First-principles data

Al₉Co₃Nd₂ (Cmcm, no. 63) by r2SCAN meta-GGA => bulk modulus B 114 GPa
CrGa₂Sb₂ (Ibam, no. 72) by r2SCAN meta-GGA => bulk modulus B 76 GPa